Computed values

MnMoN2 [P-6m2]; DFT-PBEsol (remark: not the ground state); magnetic moment: 2.88 μB per formula unit
BaGa2SiS6 [P1]; DFT (r2SCAN); magnetic moment: 0.00 μB per formula unit
Ag2CuPS4 [I-42m]; hybrid DFT (HSE06); magnetic moment: 0.00 μB per formula unit
CaY3Te3I2 [R3m]; r²SCAN+rVV10; magnetic moment: 0.00 μB per formula unit
GdYN2 [R-3m]; DFT (r2SCAN) (remark: the magnetic order is undecided); magnetic moment: 7.0 μB per formula unit
RuAg2Cu3 [P3m1]; r²SCAN-L (remark: another spin order may be lower); magnetic moment: 0.83 μB per formula unit
V2Co3Pt [C2]; DFT-PBEsol (remark: another spin order may be lower); magnetic moment: 1.70 μB per formula unit
Rh5CoAl4 [P4/mmm]; DFT (r2SCAN); magnetic moment: 2.97 μB per formula unit
Ni4In [Imma]; HSE03 (remark: another spin order may be lower); magnetic moment: 2.68 μB per formula unit
PuSe2 [P4/nmm]; M06-SX; magnetic moment: 4.89 μB per formula unit
w-AlN; hybrid DFT (HSE06); magnetic moment: 0.00 μB per formula unit
Zr5FeBi2 [Pbam]; DFT (r2SCAN); magnetic moment: 0.2 μB per formula unit